DFT results

1. As4 Cd2 Ge1 (Pnma, No. 62), Sb-on-Ge substitution, 1 in every 4 substituted: hybrid DFT (HSE06) calculated max. energy gap near EF 0.320 eV, calculated gap between the highest occupied and lowest unoccupied levels 0.000 eV
2. triclinic magnesium pyrovanadate, Mg interstitial: hybrid DFT (HSE06) E_ZPL (hole capture, initial charge +1) 2.36 eV, dFC (hole capture, initial charge state +1) 1.07 eV, vertical emission energy for radiative hole capture by the +1 state 1.29 eV, luminescence band width at 300 K for capture of a hole by the defect with charge +1 0.73 eV
3. N8 Si1 Ti7 (Fm-3m, No. 225): DFT (r2SCAN) mean on-site force constant Φii of Ti 205 N/m, mean on-site force constant Φii of Si 200 N/m, mean on-site force constant Φii of N 243 N/m
4. Ge1 Si1 Zr3 (Cmmm, No. 65): DFT (r2SCAN) Si–Si nearest-neighbor distance 2.48 angstrom, Ge–Ge nearest-neighbor distance 2.58 angstrom, closest Zr–Si contact distance 2.76 angstrom, closest Zr–Ge contact distance 2.78 angstrom
5. amorphous Hf50La34Al16 oxynitride with 21% N: r2SCAN+rVV10 (remark: a learned potential made the glass) dens. 7.54 g/cm³
6. Ta4Co (I4/m): MACE-MPA-0 (machine-learned potential) VRH shear modulus G 45.16 GPa, modulus of elasticity (Hill average) 126.0 GPa, C11 259.1 GPa, C12 171.7 GPa, C13 171.9 GPa, C33 245.8 GPa
7. Ag2 S2 Se1 Sn1 (Cmc2_1, No. 36), conduction electrons: r2SCAN + SOC (remark: The undoped crystal's own electrons and holes change the coefficient by 10 μV/K or more up to 10¹⁸ per cm³ at 600 K and up to 10¹⁹ at 900 K, and the second set's often at heavier doping and lower temperature too. Those values hang on the gap, and on giving electrons and holes the same relaxation time. r2SCAN usually makes a gap too narrow. HSE06 gives these bands a gap of 1.04 eV) thermopower S with 1e+18 carriers/cm³ at 600 K -285 uV/K, thermopower S with 1e+19 carriers/cm³ at 600 K -139 uV/K, thermopower S with 1e+20 carriers/cm³ at 600 K -50 uV/K
8. Al2 Au1 Pt1 Zr2 (P-6m2, No. 187): DFT (r2SCAN) unscreened free-carrier plasma energy ħω_p 4.15 eV, smallest eigenvalue of the unscreened plasma frequency tensor 3.63 eV, first (lowest) plasmon energy 15.05 eV, solar absorptance at zero transmittance 46 %, daylight transmittance of a 10 nm film 22 %, hyperbolic bandwidth 0.00 eV